Calculated properties

Compound	Symmetry	Case	Theory	Calculated band gap [eV]
Mg2ScSn	P4/mmm	at 4 GPa	LAK	0.00